Simulation summary

Within r2SCAN, Sc6Pt5Al (P2/m) is found to have a unit cell volume of 216.5 Å³ and a number of formula units Z of 1.
TaGeNi12Ga2 (I4/mmm) was studied in PET-MAD-S 1.6 (machine-learned potential), where its unit cell volume equals 361.2 Å³, its number of atoms in the cell equals 32 and its volume per atom equals 11.29 Å³.
Gd3MgH4 (P4/mmm) was studied in r2SCAN, where its unit cell volume equals 131.4 Å³, its number of atoms in the cell equals 8 and its volume per atom equals 16.42 Å³.
Within r2SCAN, MgZr2N (R3m) is found to have a unit cell volume (hexagonal axes) of 218.0 Å³ and a number of formula units Z of 3.
ScNi3 (R-3m) was studied in r2SCAN, where its volume of the conventional unit cell (hexagonal axes, Z = 9) equals 464.0 Å³.
Within r2SCAN, CsRbPdSi2 (P3m1) is found to have a unit cell volume of 215.7 Å³, a number of formula units Z of 1 and a volume per atom of 43.15 Å³.
Sc2SeTe2 (R3m) was studied in LDA, where its unit cell volume (hexagonal axes, 15 atoms) equals 393.4 Å³.
Y2FePuO8 (Cmmm) was studied in r2SCAN+U, where its unit cell volume equals 326.6 Å³ and its number of atoms in the cell equals 24.
Within r2SCAN, CaSc2Au4Al (R-3m) is found to have a volume of the conventional unit cell (hexagonal axes) of 472.8 Å³ and a number of atoms in the cell of 24.
Within PBEsol, FePd5 (Cm) is found to have a unit cell volume of 170.5 Å³ and a number of atoms in the cell of 12.
B1 barium oxide was studied in PBE+D3, where its unit cell volume (Z = 4) equals 176.1 Å³.
Hf3TiTa4Si4 (Amm2) was studied in PET-OMat-S (machine-learned potential), where its conventional cell volume (24 atoms) equals 423.7 Å³.
Within r2SCAN, Y5Ir2Ag2 (Cmce) is found to have a conventional cell volume of 875.2 Å³ and a number of formula units Z of 4.
Within r2SCAN, Sr2NiGa (Cmcm) is found to have a volume of the unit cell (Z = 4) of 531.4 Å³.
Hf4VC5 (R-3m) was studied in PBEsol, where its volume of the unit cell (hexagonal axes) equals 346.0 Å³ and its number of atoms in the cell equals 30.
Within PET-OMat-S (machine-learned potential), Zr2Ni2AlSb (I-42d) is found to have a volume of the conventional unit cell of 441.2 Å³, a number of atoms in the cell of 24 and a volume per atom of 18.39 Å³.
Within SevenNet-0 (machine-learned potential), BaLaAlO4 (Imma) is found to have a volume of the unit cell of 456.6 Å³ and a number of formula units Z of 4.
Sr2ScNbO6 (P4/mmm) was studied in PBE, where its unit cell volume (Z = 1) equals 137.1 Å³.
RbAc2CuSe4 (Cmcm) was studied in r2SCAN, where its cell volume (Z = 4) equals 1021 Å³.
Within SevenNet-0+D3(BJ) (machine-learned potential), Sr2HfTiO6 (I4/m) is found to have a volume of the conventional unit cell of 256.6 Å³, a number of formula units Z of 2 and a volume per atom of 12.83 Å³.
Within mBEEF, PtNiAl2 (P4/mmm) is found to have a conventional cell volume (Z = 1) of 51.21 Å³.
Within HSE06, RbLi2YCl6 (R-3) is found to have a unit cell volume (hexagonal axes) of 889.6 Å³ and a number of atoms in the cell of 30.
Within HISS, Zr2Ni2Cu (C2/c) is found to have a volume of the conventional unit cell of 307.3 Å³ and a number of formula units Z of 4.
Within r2SCAN, Ca3SnO3Te (Pmn21) is found to have a cell volume (Z = 2) of 313.9 Å³.